Crystal	Space group	Theory	Result
ZrTeSe	P1	PBEsol	unit cell volume (Z = 2) 139.9 Å³
tetragonal NbLuS4	#88	TM	unit cell volume (Z = 4) 523.3 Å³; volume per atom 21.80 Å³
SbB15Se16	Cm	r2SCAN+D4	unit cell volume 1100 Å³; number of atoms in the cell 64
CaLaH5	R3m	PBEsol	unit cell volume (hexagonal axes) 245.9 Å³; number of formula units Z 3; volume per atom 11.71 Å³
Ga$_{3}$AgCa$_{2}$Ge$_{4}$	P$\bar{4}$m2	r2SCAN	unit cell volume (10 atoms) 207.5 Å³
PtNi$_{4}$V	P2$_{1}$/m	r2SCAN	unit cell volume (Z = 2) 139.7 Å³
L12 Ni$_{3}$Si	-	OFR2	unit cell volume (4 atoms) 41.40 Å³
SnCd$_{2}$MgSe$_{4}$	Imm2	rev-vdW-DF2	unit cell volume (Z = 2) 440.3 Å³; volume per atom 27.52 Å³